DFT results

[r²SCAN] Ti3PtN (space group Imma): unscreened plasma energy of the conduction electrons = 2.35 eV, smallest principal Drude plasma energy ħω_p = 1.95 eV, lowest plasmon excitation energy = 13.69 eV, solar absorptance at zero transmittance = 46 %, visible light transmission (VLT) through a 10 nm film = 26 %, spectral width of the indefinite-permittivity range = 0.00 eV